Crystal & Functional & Shortest distance across [Å] \\
\hline
cubic HoRh (110) grown on cubic PbSe (100) & r²SCAN+rVV10 & 2.56 \\